Calculated properties

PBEsol gives t-HfO₂ (-0.5% equibiaxial strain in (001)) a mean high-frequency relative permittivity of 5.130. As measured, unstrained HfO2 (phase not stated) has an electronic permittivity of 4 (refractive index squared).
r2SCAN gives Zr2V3Os (R-3m) a formation energy per atom of -0.34 eV/atom.